formula	space group	theory	remark	magnetic moment [μB per formula unit]
Ta$_{2}$W$_{2}$C$_{3}$	R$\bar{3}$m, rhombohedral	r²SCAN	-	0.00
Cs$_{4}$RbCuO$_{3}$	C2/m, monoclinic	r²SCAN	-	0.00
PtGe$_{2}$O$_{6}$	P4$_{2}$/mnm, tetragonal	r²SCAN	-	0.00
Sn$_{3}$Se$_{4}$	R$\bar{3}$m, rhombohedral	optB86b-vdW	-	0.00
Sr$_{3}$NiO$_{4}$	Pm$\bar{3}$m, cubic	AM05+U	not the ground state	2.0
Cu$_{2}$CoInF$_{7}$	Imma, orthorhombic	PBE+U	another spin order may be lower	3.00
K2NiF4-type Ba$_{2}$ZrS$_{4}$	-	vdW-DF3-opt2	-	0.00
Sr$_{2}$Sb$_{2}$O$_{7}$ (strontium pyroantimonate)	Imma, orthorhombic	r²SCAN	-	0.00